crystal, symmetry, method, result
Cd2SnO4, Pbam, vdW-DF3-opt2, volume of the conventional unit cell 179.6 Å³; number of atoms in the cell 14; volume per atom 12.83 Å³
Ru4As6BiP, Cm, PBEsol, unit cell volume 408.8 Å³; number of atoms in the cell 24
In2(CN2)3, "R-3c, no. 167", r2SCAN+rVV10, "cell volume (hexagonal axes, Z = 6) 916.7 Å³; volume per atom 13.89 Å³"
SrSc2S4, "I422, no. 97", PBEsol, unit-cell volume (14 atoms) 348.8 Å³
Zr3TiZn2N2, Pm, PET-OMat-S (machine-learned potential), volume of the conventional unit cell 123.9 Å³; number of formula units Z 1
PdCrO2 delafossite, -, vdW-DF3-opt2, cell volume (hexagonal axes) 132.2 Å³; number of formula units Z 3
ScTlGeBr6, P312, PBEsol, conventional cell volume (Z = 1) 298.2 Å³
Ca3SO6, "R-3, no. 148", PBEsol, "volume of the unit cell (hexagonal axes, 30 atoms) 334.8 Å³; volume per atom 11.16 Å³"
Cs4Mn3F10, I4/mmm, r2SCAN+U, unit cell volume 602.1 Å³; number of formula units Z 2
rock-salt NaF, Fm-3m, PBE+D3(BJ), volume of the conventional unit cell 98.93 Å³; number of atoms in the cell 8
Be15Al4O21, "Cm, no. 8", r²SCAN, unit cell volume 592.0 Å³; number of atoms in the cell 80
W2MoSi6, "C222, no. 21", PBEsol, unit cell volume (18 atoms) 239.9 Å³
Fe2NiGa, "Imma, no. 74", PBE, conventional cell volume (32 atoms) 381.4 Å³
La2LuO3, P-3m1, TM, cell volume 92.76 Å³; number of formula units Z 1
SnZnSe2, R-3m, rev-vdW-DF2, "unit cell volume (hexagonal axes, 24 atoms) 658.9 Å³"
Pd, "Fm-3m, no. 225", PBEsol, conventional cell volume (4 atoms) 58.37 Å³; volume per atom 14.59 Å³
chalcopyrite AgGaS2, "I-42d, no. 122", r²SCAN, unit cell volume (Z = 4) 344.3 Å³
Cd2ZnTe3, "Imm2, no. 44", r²SCAN, volume of the unit cell 391.1 Å³; number of formula units Z 2
Hf2SiAsTe2, "P-4m2, no. 115", r²SCAN, unit cell volume (Z = 1) 143.0 Å³; volume per atom 23.84 Å³
Y6AsS5, "C2/m, no. 12", r²SCAN, volume of the conventional unit cell (24 atoms) 520.9 Å³
TiAl2, "P2/m, no. 10", MACE-MPA-0 (machine-learned potential), unit-cell volume 94.55 Å³; number of formula units Z 2
TlBa3N3, "P6_3/m, no. 176", r²SCAN, volume of the unit cell (14 atoms) 341.3 Å³
Ta4GaTe2Se2S4, Imm2, LDA, volume of the conventional unit cell 563.7 Å³; number of atoms in the cell 26
CuZnGaS3, "C222_1, no. 20", r²SCAN, cell volume V (24 atoms) 453.8 Å³
Co6Mg3Al2Si, "Immm, no. 71", PBEsol, unit cell volume (24 atoms) 282.4 Å³
TlMn2F5, "Cmmm, no. 65", r2SCAN+U, volume of the unit cell (Z = 2) 236.6 Å³; volume per atom 14.79 Å³
CuCdO2, P3m1, LDA, cell volume (4 atoms) 51.49 Å³; volume per atom 12.87 Å³
dhcp Al, -, PBEsol, volume of the unit cell 64.98 Å³; number of atoms in the cell 4
Hg5S2Se2Te, "I-4m2, no. 119", r²SCAN, volume of the unit cell (20 atoms) 586.4 Å³
TaNbPd4, Cmmm, HSE06, unit cell volume 188.8 Å³; number of formula units Z 2
Rb2Na2Pb4SbAs3, "Cm, no. 8", PBEsol, unit cell volume (24 atoms) 776.5 Å³
Ti2CdAu, P21/m, r²SCAN, unit cell volume (16 atoms) 283.1 Å³